At the HSE06+SOC level, Zr2SbP in P63/mmc, hexagonal shows a undoped conductivity over relaxation time (a, 300 K) of 130 ×10¹⁸ per Ω m s, a undoped conductivity over relaxation time (a, 600 K) of 140 ×10¹⁸ per Ω m s, a undoped conductivity over relaxation time (a, 900 K) of 150 ×10¹⁸ per Ω m s, a undoped conductivity over relaxation time (c, 300 K) of 93 ×10¹⁸ per Ω m s, a undoped conductivity over relaxation time (c, 600 K) of 97 ×10¹⁸ per Ω m s and a undoped conductivity over relaxation time (c, 900 K) of 110 ×10¹⁸ per Ω m s.

According to r2SCAN+SOC, PbSnTe2 in R-3m (remark: The undoped crystal's own electrons and holes change the coefficient by 10 μV/K or more up to 10¹⁸ per cm³ at 300 K, up to 10¹⁹ at 600 K and up to 10²⁰ at 900 K, and the second set's often at heavier doping and lower temperature too. Those values hang on the gap, and on giving electrons and holes the same relaxation time. r2SCAN usually makes a gap too narrow. HSE06 gives these bands a gap of 0.06 eV) has a undoped conductivity over relaxation time (300 K) of 0.56 ×10¹⁸ per Ω m s, a undoped conductivity over relaxation time (600 K) of 2.6 ×10¹⁸ per Ω m s and a undoped conductivity over relaxation time (900 K) of 7.1 ×10¹⁸ per Ω m s.

At the r2SCAN+SOC level, Ta2CrB2 in P4/mbm, tetragonal (remark: The undoped crystal's own electrons and holes change the coefficient by 10 μV/K or more up to 10²¹ per cm³ at 300 K, up to 10²¹ at 600 K and up to 10²¹ at 900 K, and the second set's often at heavier doping and lower temperature too. Those values hang on the overlap, and on giving electrons and holes the same relaxation time. r2SCAN can close a real gap) shows a undoped conductivity over relaxation time (a, 300 K) of 94 ×10¹⁸ per Ω m s, a undoped conductivity over relaxation time (a, 600 K) of 110 ×10¹⁸ per Ω m s, a undoped conductivity over relaxation time (a, 900 K) of 120 ×10¹⁸ per Ω m s, a undoped conductivity over relaxation time (c, 300 K) of 140 ×10¹⁸ per Ω m s, a undoped conductivity over relaxation time (c, 600 K) of 140 ×10¹⁸ per Ω m s and a undoped conductivity over relaxation time (c, 900 K) of 160 ×10¹⁸ per Ω m s.

At the r2SCAN+SOC level, Mg2AuGaSe4 in I-42m, tetragonal (remark: The undoped crystal's own electrons and holes change the coefficient by 10 μV/K or more up to 10¹⁸ per cm³ at 900 K, and the second set's often at heavier doping and lower temperature too. Those values hang on the gap, and on giving electrons and holes the same relaxation time. r2SCAN usually makes a gap too narrow. HSE06 gives these bands a gap of 1.85 eV) shows a undoped conductivity over relaxation time (a, 900 K) of 0.0045 ×10¹⁸ per Ω m s and a undoped conductivity over relaxation time (c, 900 K) of 0.0038 ×10¹⁸ per Ω m s.